First-principles data

## Hg2Tl4SeS in P2/m
r2SCAN results
bulk elastic modulus: 14 GPa

## Mo-Ni-Zn compound MoNi12Zn3 in P4/mmm, No. 123
r2SCAN results
modulus of rigidity (G): 91.5 GPa
Young's modulus: 239 GPa
ν: 0.31
crystal density: 9.28 g/cm^3
inverse volume compressibility: 207 GPa
AU: 1.2

## ordered AlTa0.5Nb0.5O4 in Cm, No. 8
LAK results
remark: doubtful: it includes the strain energy of another functional's geometry
E_f: -3.17 eV atom⁻¹

## Rb3Sc2InS6 (rubidium scandium indium sulfide) in C2/m, No. 12
r²SCAN+rVV10 results
energy above hull (E_hull): 35 meV/atom
atomization energy per atom: 4.38 eV atom⁻¹
crystal density: 3.71 g/cm^3

## C24H28B2N4Ni in P-1, No. 2
r²SCAN + SOC results
valence-band spin splitting Δv: 0.00 meV
spin-splitting parameter α of the valence band: 0.00 eV Å
spin-orbit-induced spin splitting in the conduction band: 0.00 meV
conduction-band spin-splitting constant α: 0.00 eV Å

## MoAlSi (molybdenum aluminum silicide) in P3_112, No. 151
r2SCAN results
V/N: 14.2 Å³ per atom

## dibarium germanate (Ba2GeO4) in P2_1/c, No. 14, La_Ba defect, reduced coordinates (0.04, -0.0, 0.3), position 4e
HSE06 results
E(+/-) - E_VBM: 4.41 eV
E_CBM - E(+/-): 1.42 eV

## Ti2Mn4Ge3C3 in C2/c
r2SCAN results
largest sphere-integrated spin magnetisation: 2.72 Bohr magnetons
energy difference E_non-AM − EAM between the most stable non-altermagnetic and altermagnetic orders: -58 meV per magnetic atom

## MgSnN2 in Pna21, Al on Sn's site, in equilibrium with the phases into which the crystal would decompose
r²SCAN with HSE06 band edges results
remark: further charges may be stable
formation energy with the Fermi level at midgap: 1.47 eV

## Al3Pt in Pm-3m
r2SCAN results
lowest optical phonon frequency at Γ (imaginary shown as negative): 112.9 1/cm

## ThMgIBr5 in Cm, No. 8
r²SCAN+D3(BJ) results
crystal density: 4.479 g/cm^3
⟨dNN⟩: 2.747 Å
a-axis length: 6.988 Å
cell length b: 11.78 Å
lattice parameter c: 7.053 Å
angle β between the conventional lattice vectors a and c: 91.45 degrees

## La-Mg-Pt-Au compound La3Mg3PtAu2 in P-62m, No. 189
r2SCAN results
bulk elastic modulus: 65 GPa